First-principles data

[PBEsol] KTl3UO5 [P2/m]: conventional cell volume = 386.6 Å³, number of atoms in the cell = 20, volume per atom = 19.33 Å³
[PBEsol] TiW2 [No. 164]: conventional cell volume = 46.82 Å³, number of atoms in the cell = 3, volume per atom = 15.61 Å³
[PET-OMat-S (machine-learned potential)] theta-Al2Cu [I4/mcm]: conventional cell volume = 178.5 Å³, number of formula units Z = 4, volume per atom = 14.87 Å³
[r2SCAN+U] Sr7W16AsO48 [P1]: conventional cell volume (72 atoms) = 1033 Å³
[r2SCAN+rVV10] Ca3GeSe2S2 [No. 31]: conventional cell volume = 377.4 Å³, number of atoms in the cell = 16
[r2SCAN] Pr5NiPb3 [P63/mcm]: conventional cell volume (18 atoms) = 552.4 Å³
[r2SCAN] CsHBr2 [No. 12]: conventional cell volume = 262.3 Å³, number of formula units Z = 2
[MACE-MPA-0 (machine-learned potential)] Ag2Ga5Al [I4/mmm]: conventional cell volume = 291.4 Å³, number of formula units Z = 2